DFT results

| crystal | symmetry | system | theory | density of states within about 0.4 eV of the Fermi level [states/eV per atom] |
|---|---|---|---|---|
| rhombohedral La2Ir3Ga | R-3m | neutral lanthanum-site vacancy, 24-atom supercell | HSEsol | 0.417 |